S1 Se1 Sr2 [P4/mmm, #123] / r2SCANh (remark: doubtful: it includes the strain energy of another functional's geometry) / mixing enthalpy with respect to Fm-3m SrS and Fm-3m SrSe 14.25 meV/atom